Crystal; Space group; System; Theory; Remark; Result
CuIn₃Sc₃Si₂; No. 189; -; r2SCAN; -; "principal component of the electric field gradient at the scandium site 1.06 ×10²¹ V/m²; electric field gradient asymmetry η at the scandium nucleus 0.62; size of the Sc NMR quadrupolar coupling C_Q 5.65 MHz; highest nuclear quadrupole resonance frequency of scandium 1.16 MHz; principal component of the electric field gradient at the copper site -1.67 ×10²¹ V/m²; electric field gradient asymmetry η at the copper nucleus 0.00"
Rb5Au3O2; Pbam; -; r2SCAN+rVV10; -; CBM effective mass 0.69 m_e
NaOsF6; Fm-3m; -; r2SCAN; -; formation enthalpy -2.3 eV per atom
CaO₈Ti₄; No. 12; -; r2SCAN+U; -; "principal component of the electric field gradient at the calcium site -3.31 ×10²¹ V/m²; electric field gradient asymmetry η at the calcium nucleus 0.37; size of the Ca NMR quadrupolar coupling C_Q 3.27 MHz; highest nuclear quadrupole resonance frequency of calcium 0.690 MHz"
MnSiB; P21/m; -; r2SCAN; -; "principal component of the electric field gradient at the boron site -0.90 ×10²¹ V/m²; electric field gradient asymmetry η at the boron nucleus 0.63; size of the B NMR quadrupolar coupling C_Q 0.880 MHz; highest nuclear quadrupole resonance frequency of boron 0.468 MHz"
P42/mnm MgF2(100) on C2/m Ga2O3(100); -; -; r2SCAN+rVV10 with HSE06 band edges; -; "valence band offset of MgF₂ with respect to Ga₂O₃ -2.49 eV; conduction band offset of MgF₂ with respect to Ga₂O₃ 2.98 eV"
GaBNP; Pmc21; -3.6% uniaxial strain along [100]; PET-MAD-S 1.6+D3(BJ) (machine-learned potential); -; mean atomic volume 11 A^3/atom
C₂₂H₃₂N₈O₁₀PtS₄; No. 2; -; r2SCAN+rVV10; -; "E_above_hull 202 meV atom⁻¹; cohesive energy per atom 4.62 eV per atom; density ρ 2.00 g/cm^3; formation energy per atom including spin-orbit coupling -0.341 eV per atom"
Tl4AlF7; C2/m; -; r2SCAN+rVV10; -; "E_above_hull 35 meV atom⁻¹; cohesive energy per atom 4.19 eV per atom; density ρ 7.46 g/cm^3; formation energy per atom including spin-orbit coupling -2.512 eV per atom"
ordered Hg₀.₂₅Zn₀.₇₅S; No. 31; (100) surface; r2SCAN; -; surface formation energy 0.4 J/m^2
HfPSe; No. 71; -; HISS; -; DOS near E_F (about ±0.2 eV) 0.102 states/eV per atom
Ti2Pd9Sn; P4/mmm; -; r2SCAN; -; "Ti 3d PDOS per atom integrated over occupied states 2.6; mean energy of the filled titanium 3d states measured from the Fermi level -2.82 eV; Pd 4d PDOS per atom integrated over occupied states 9.3; mean energy of the filled palladium 4d states measured from the Fermi level -3.36 eV; Sn 5s PDOS per atom integrated over occupied states 1.4; mean energy of the filled tin 5s states measured from the Fermi level -7.90 eV"
BiIn₂; No. 63; -; r2SCAN+rVV10; -; N(E_F) 0.44 per eV per atom
Na2Ga2TeSe3; C2; -; r2SCAN+rVV10; -; "average QTAIM charge of Na 0.85 e; average QTAIM charge of Ga 1.01 e; average QTAIM charge of Te -0.81 e; average QTAIM charge of Se -0.98 e"
F₆GaTl; No. 148; on the lattice of InGaF6; SevenNet-l3i5 (machine-learned potential); -; "G_VRH 24.53 GPa; Young's modulus (Voigt–Reuss–Hill average) 58.53 GPa; stiffness matrix element C11 57.11 GPa; stiffness matrix element C12 -0.31 GPa; stiffness matrix element C13 31.78 GPa; stiffness matrix element C33 78.13 GPa"
Cs₂PdSe₂; No. 71; -; PBEsol; -; "isotropic aggregate V_S 1.398 km/s; Debye temperature from elastic constants 148.2 K"
B₄CuLu₂O₁₀; No. 14; -; r2SCAN; -; formation enthalpy -2.8 eV per atom
CrSe₂Ti; No. 162; -; PBEsol; doubtful; wavenumber of the lowest-lying optical phonon at the Brillouin zone centre (negative if imaginary) 63.82 cm^-1
Hf₃O₈Si; No. 215; -; r2SCAN; -; magnetic moment per atom 0.0 μB/atom
N₂O₃Ti₃; No. 63; Cr substitutional on Ti, site 8f at 0 0.14 0.55; r2SCAN with HSE06 band edges; -; "zero-phonon energy for electron capture at a centre of charge 0 1.37 eV; Franck-Condon shift d_FC for capture of an electron by a center of charge 0 0.67 eV; mean phonon energy E_ph for capture of an electron by the 0 charge state 67 meV; lower bound on the electron–phonon coupling strength (Huang–Rhys S) for electron capture at defect charge 0 10.1; classical electron capture barrier ΔE_b (initial charge 0) 0.18 eV; PL peak position for radiative electron capture by the 0 charge state 0.70 eV"
F₈MgNi₃; No. 166; -; r2SCAN+U+rVV10; -; heat capacity per unit mass at constant volume and 298 K 0.699 J/g·K
CsErS₂; No. 166; -; Hartree-Fock; -; computed electronic band gap 9.2 eV
barium monoferrite (BaFe2S4); I4/m; -; HSE03; -; wavenumber of the lowest-lying optical phonon at the Brillouin zone centre (negative if imaginary) -47.41 cm^-1
CGaSc₂Y; No. 123; -; r2SCAN; -; resistivity–mean free path product along the worst axis 450 ×10⁻¹⁶ Ω m²
Pd₁₅Sn₄Ti; No. 123; -; r2SCAN; -; "absorption cross section per unit volume of a small sphere in water from 400 to 700 nm 12 μm²/μm³; absorption cross section per unit volume of a small sphere in water from 700 to 1350 nm 2.7 μm²/μm³"
BaNb₂O₆; No. 55; -; HSE06; -; magnetic moment per atom 0.0 μB/atom
BeHg₄Se₅; No. 82; Li substitutional on Hg; HSE06; -; "acceptor ionization energy (0/-) 0.01 eV; acceptor level (0/-) below E_c 0.60 eV"
In₂Pd₆Te; No. 189; -; r2SCAN; -; "modulus of rigidity (G) 29.7 GPa; tensile modulus 82.7 GPa; Poisson's ratio 0.39; density ρ 10.6 g/cm^3; B 118 GPa; universal elastic anisotropy index 1.5"
GeNiRuV; No. 119; -; r2SCAN with spin–orbit coupling; -; spin magnetization 0.22 T
Ca₅Ge₃O₁₁; No. 2; F substitutional on O, site 2i at 0.29 0.99 0.1, in the growth that favours it most; r2SCAN with HSE06 band edges; -; defect formation enthalpy with the Fermi energy at midgap 0.38 eV
orthorhombic perovskite O₃PrRu; -; -; r2SCAN; -; "density of states effective mass for electrons 4.3 m_e; effective density of states for electrons at T = 300 K 2.3e+20 per cm³; gap to the next-higher conduction band in the same spin channel 0.00 eV; m_h* 2.5 m_e; density of states effective mass of holes 8.9 m_e; valence band effective density of states N_v at 300 K 6.6e+20 per cm³"
GaSb; -; complex of interstitial H and the Sb vacancy; r2SCAN; v_Sb–H_i can rearrange into a lower defect; transition level (2+/0) above E_v 0.01 eV